{"compound": "La₂HgO₂S₂", "space_group": "P4₂/nmc", "method": "r²SCAN", "unit cell volume (14 atoms) [Å³]": 290.8}
{"compound": "Hf5Se4", "space_group": "I4/m", "method": "TM", "unit cell volume [Å³]": 370.4, "number of atoms in the cell": 18, "volume per atom [Å³]": 20.58}
{"compound": "Hf₂Au₆Ga", "space_group": "C2/m", "method": "r²SCAN", "unit cell volume (18 atoms) [Å³]": 324.4}
{"compound": "NaCuH₂S₂", "space_group": "Pccm", "method": "PBE+D3(BJ)", "remark": "doubtful: it relaxed to a cell whose proportions differ from the given one's by over 8%", "unit cell volume [Å³]": 185.3, "number of formula units Z": 2}
{"compound": "Sr2Pd3Zn2", "space_group": "C2/m", "method": "r²SCAN", "unit cell volume (14 atoms) [Å³]": 299.9}
{"compound": "SnSi₃S₈", "space_group": "C2", "method": "PET-OMAD-S (machine-learned potential)", "unit cell volume [Å³]": 560.6, "number of atoms in the cell": 24, "volume per atom [Å³]": 23.36}
{"compound": "CaO", "method": "r2SCAN+D4", "unit cell volume (8 atoms) [Å³]": 109.5}
{"compound": "Sc₃AgZn₂", "space_group": "P3̄m1", "method": "MS-B86bl", "unit cell volume [Å³]": 116.3, "number of formula units Z": 1}
{"compound": "Fe3Al2", "space_group": "Fdd2", "method": "CHGNet 0.3.0 (machine-learned potential)", "unit cell volume [Å³]": 485.5, "number of formula units Z": 8, "volume per atom [Å³]": 12.14}
{"compound": "La₂MnC₂", "space_group": "C2/m", "method": "r²SCAN", "unit cell volume [Å³]": 364.4, "number of formula units Z": 4}
{"compound": "Mo₂O₃", "space_group": "R3̄c", "method": "r²SCAN", "unit cell volume (hexagonal axes) [Å³]": 313.5, "number of formula units Z": 6}
{"compound": "Tl₃InCl₄", "space_group": "Pm3̄m", "method": "r2SCAN+rVV10", "unit cell volume (8 atoms) [Å³]": 256.3}
{"compound": "Ba2HgMoO6", "space_group": "Fm-3m", "method": "r²SCAN", "unit cell volume (40 atoms) [Å³]": 604.9}
{"compound": "kesterite CuAgZnSnS₄", "method": "r²SCAN", "unit cell volume (Z = 2) [Å³]": 340.9}
{"compound": "wurtzite GaSb", "space_group": "P6₃mc", "method": "LAK", "unit cell volume (4 atoms) [Å³]": 123.1}
{"compound": "fluorite-type SnO₂", "space_group": "Fm3̄m", "method": "MACE-MPA-0 (machine-learned potential)", "unit cell volume [Å³]": 132.4, "number of formula units Z": 4}
{"compound": "AlBP₂", "space_group": "Imm2", "method": "PBE+D3(BJ)", "unit cell volume [Å³]": 565.1, "number of atoms in the cell": 32}
{"compound": "Cu₂₄Ta₈OSe₃₁", "space_group": "R3m", "method": "r2SCANh", "unit cell volume (hexagonal axes, 192 atoms) [Å³]": 4391}
{"compound": "Ba₃CaTc₂N₆", "space_group": "P3̄m1", "method": "r²SCAN", "unit cell volume [Å³]": 244.9, "number of formula units Z": 1}
{"compound": "wurtzite AlP", "method": "r²SCAN", "unit cell volume (Z = 2) [Å³]": 81.97}
{"compound": "Li₂ZnAt₄", "space_group": "I4̄2m", "method": "r2SCAN+rVV10", "unit cell volume [Å³]": 520.7, "number of atoms in the cell": 14, "volume per atom [Å³]": 37.19}
{"compound": "W₂MoO₉", "space_group": "Cmmm", "method": "r²SCAN", "unit cell volume (Z = 2) [Å³]": 357.9, "volume per atom [Å³]": 14.91}
{"compound": "ZnP₂", "space_group": "Pna2₁", "method": "r²SCAN", "unit cell volume (12 atoms) [Å³]": 235.9}
{"compound": "CaSnCuO₃", "space_group": "P4mm", "method": "LDA", "unit cell volume [Å³]": 170.5, "number of formula units Z": 2}
{"compound": "A15 Zr₃Au", "method": "PET-OMAD-S (machine-learned potential)", "unit cell volume (Z = 2) [Å³]": 161.5}
{"compound": "Yb₃Co", "space_group": "Pnma", "method": "r²SCAN", "unit cell volume [Å³]": 415.2, "number of atoms in the cell": 16}
{"compound": "BaGd₇Sc₈O₁₅F", "space_group": "Cm", "method": "r²SCAN", "unit cell volume [Å³]": 1150, "number of formula units Z": 2}
{"compound": "MgCd₂ZnSe₄", "space_group": "Amm2", "method": "SG4", "unit cell volume [Å³]": 418.6, "number of atoms in the cell": 16, "volume per atom [Å³]": 26.16}
{"compound": "BaMnN3", "space_group": "Cmcm", "method": "r²SCAN", "unit cell volume [Å³]": 292.9, "number of formula units Z": 4, "volume per atom [Å³]": 14.65}
{"compound": "Al2TaNbO8", "space_group": "Immm", "method": "MACE-MPA-0 (machine-learned potential)", "unit cell volume [Å³]": 255.9, "number of formula units Z": 2}
{"compound": "In3AlP2As2", "space_group": "Fmm2", "method": "vdW-DF2", "unit cell volume [Å³]": 906.5, "number of formula units Z": 4}
{"compound": "simple cubic Bi", "space_group": "Pm3̄m", "method": "GGA-PBEsol", "unit cell volume (1 atom) [Å³]": 33.43, "volume per atom [Å³]": 33.43}